Simulation summary

Fe3(P2O7)2 in P21/c was studied in r2SCAN+U, where its electron density of states mass equals 23 m_e, its effective density of conduction states at 300 K equals 2.8e+21 per cm³, its distance to the next conduction band of its spin equals 0.00 eV, its hole density of states mass equals 25 m_e, its effective density of valence states at 300 K equals 3.1e+21 per cm³ and its distance to the next valence band of its spin equals 0.00 eV.
ZnHgS2 in P3m1 was studied in r2SCAN meta-GGA, where its electron density of states mass equals 0.11 m_e, its effective density of conduction states at 300 K equals 9.7e+17 per cm³, its distance to the next conduction band equals 1.87 eV, its hole mass equals 1.1 m_e, its hole density of states mass equals 1.8 m_e and its effective density of valence states at 300 K equals 5.9e+19 per cm³.
C3H5F6FeN4O3P in P-1 was studied in r2SCAN+rVV10, where its electron density of states mass equals 20 m_e, its effective density of conduction states at 300 K equals 2.3e+21 per cm³, its distance to the next conduction band equals 0.00 eV, its hole mass equals 19 m_e, its hole density of states mass equals 16 m_e and its effective density of valence states at 300 K equals 1.7e+21 per cm³.
Within r2SCAN meta-GGA, K3H5P4O14 in C2/c is found to have an electron density of states mass of 0.53 m_e, an effective density of conduction states at 300 K of 9.6e+18 per cm³, a distance to the next conduction band of 1.83 eV, a hole mass of 14 m_e, a hole density of states mass of 12 m_e and an effective density of valence states at 300 K of 1.1e+21 per cm³.
C8H20NiO8 in P-1 was studied in r2SCAN+rVV10, where its electron density of states mass equals 16 m_e, its effective density of conduction states at 300 K equals 1.6e+21 per cm³, its distance to the next conduction band of its spin equals 0.12 eV, its hole density of states mass equals 16 m_e, its effective density of valence states at 300 K equals 1.7e+21 per cm³ and its distance to the next valence band of its spin equals 0.03 eV.
CrAlSc2O6 in R3 was studied in r2SCAN+U, where its electron density of states mass equals 29 m_e, its effective density of conduction states at 300 K equals 3.9e+21 per cm³, its distance to the next conduction band of its spin equals 0.00 eV, its hole mass equals 9.3 m_e, its hole density of states mass equals 14 m_e and its effective density of valence states at 300 K equals 1.3e+21 per cm³.
Within r2SCAN+U, NiIn2TiO6 in R3 is found to have an electron density of states mass of 0.43 m_e, an effective density of conduction states at 300 K of 7e+18 per cm³, a distance to the next conduction band of its spin of 0.24 eV, a hole mass of 4.6 m_e, a hole density of states mass of 7.5 m_e and an effective density of valence states at 300 K of 5.2e+20 per cm³.
Within r2SCAN meta-GGA, Ag2HfP2O8 in P-3 is found to have an electron density of states mass of 0.61 m_e, an effective density of conduction states at 300 K of 1.2e+19 per cm³, a distance to the next conduction band of 1.55 eV, a hole mass of 4.8 m_e, a hole density of states mass of 16 m_e and an effective density of valence states at 300 K of 1.6e+21 per cm³.
Na3OCl in Pm-3m was studied in r2SCAN meta-GGA, where its electron density of states mass equals 0.39 m_e, its effective density of conduction states at 300 K equals 6e+18 per cm³, its distance to the next conduction band equals 3.18 eV, its hole mass equals 6.0 m_e, its hole density of states mass equals 12 m_e and its effective density of valence states at 300 K equals 1e+21 per cm³.
CsSn2Cl5 in I4/mcm was studied in r2SCAN+rVV10, where its electron density of states mass equals 1.4 m_e, its effective density of conduction states at 300 K equals 4.3e+19 per cm³, its distance to the next conduction band equals 0.31 eV, its hole mass equals 2.8 m_e, its hole density of states mass equals 6.0 m_e and its effective density of valence states at 300 K equals 3.6e+20 per cm³.
AgNi(SO4)2 in P-1 was studied in r2SCAN+U, where its electron density of states mass equals 10 m_e, its effective density of conduction states at 300 K equals 7.9e+20 per cm³, its distance to the next conduction band of its spin equals 0.00 eV, its hole mass equals 16 m_e, its hole density of states mass equals 12 m_e and its effective density of valence states at 300 K equals 1.1e+21 per cm³.
C6H13N3O2S in P-1 was studied in r2SCAN+rVV10, where its electron density of states mass equals 17 m_e, its effective density of conduction states at 300 K equals 1.8e+21 per cm³, its distance to the next conduction band equals 0.00 eV, its hole mass equals 3.8 m_e, its hole density of states mass equals 3.3 m_e and its effective density of valence states at 300 K equals 1.5e+20 per cm³.